Simulation summary

LDA gives C in R-3m a volume of the conventional unit cell (hexagonal axes, 12 atoms) of 107.4 Å³. r2SCAN gives Y5Ge2B8 in P4/mbm a volume of the conventional unit cell (Z = 2) of 429.6 Å³. r2SCAN predicts that ScAu4In in C2/m has a cell volume (Z = 2) of 224.4 Å³ and a volume per atom of 18.70 Å³. r2SCAN predicts that TaCu2Au3 in P4/mmm has a unit cell volume of 92.64 Å³ and a number of atoms in the cell of 6. r2SCAN+rVV10 gives Cs3Na3MgBr8 in R-3m a volume of the conventional unit cell (hexagonal axes) of 1584 Å³ and a number of formula units Z of 3. PBE gives TaVNb2O10 in Pm a volume of the conventional unit cell (14 atoms) of 237.6 Å³ and a volume per atom of 16.97 Å³. optB86b-vdW predicts that D022 VAl3 in I4/mmm has a unit cell volume of 116.7 Å³, a number of atoms in the cell of 8 and a volume per atom of 14.59 Å³. r2SCAN+D3 gives tausonite (SrTiO3) a unit cell volume of 59.10 Å³ and a number of formula units Z of 1. r2SCAN predicts that CsHgInCl6 in P312 has a volume of the conventional unit cell (Z = 1) of 311.8 Å³ and a volume per atom of 34.65 Å³. PBEsol predicts that CoPdZrSi2 in F222 has a unit cell volume (20 atoms) of 286.2 Å³. r2SCAN gives Ba2CoRuO6 in P63mc a unit cell volume (20 atoms) of 262.6 Å³. PBEsol gives AgCuZnGeTe4 in I-4 a unit cell volume (16 atoms) of 448.4 Å³. r2SCAN predicts that YWO4 in Cmmm has a unit-cell volume (Z = 2) of 156.2 Å³. LDA predicts that PdPtI4 in Pc has a unit-cell volume of 345.2 Å³ and a number of formula units Z of 2. PET-OMat-S (machine-learned potential) gives RbAgH2Br4 in I222 a cell volume V (Z = 2) of 483.5 Å³ and a volume per atom of 30.22 Å³. r2SCAN+U predicts that CuGaCrO4 in C2221 has a unit cell volume of 571.8 Å³ and a number of atoms in the cell of 56.